Computed values

With r2SCAN+rVV10, we obtain for Ca2RhSi in R3m an exfoliation energy normalised by in-plane area of 50.4 meV/Å², an exfoliation energy of 181 meV/atom, a monolayer density of states at the Fermi level of 0.81 per eV per atom, a work function W of the 2D sheet of 2.82 eV and a layer thickness between outermost atomic planes of 3.62 Å.

Calculations on TmCoBr in P-3m1 with r2SCAN+rVV10 (remark: 4f levels left out) yield an exfoliation energy normalised by in-plane area of 14.7 meV/Å², an IP of the freestanding monolayer of 4.34 eV, a theoretical band gap shift of the free-standing single layer relative to the bulk of 0.00 eV and a vacuum level difference across the freestanding monolayer of 0.00 eV.

Calculations on C8H12CuN4O6V2 in P2_1/c with r2SCAN+rVV10 yield an exfoliation energy normalised by in-plane area of 17.6 meV/Å², an exfoliation energy of 24 meV/atom, an ionisation energy I of the free-standing layer of 5.31 eV and an E_vac − E_CBM (monolayer) of 3.49 eV.

Calculations on ordered PtTe0.25Se0.75 in Cm with vdW-DF3-opt2 yield an exfoliation energy normalised by in-plane area of 42.7 meV/Å².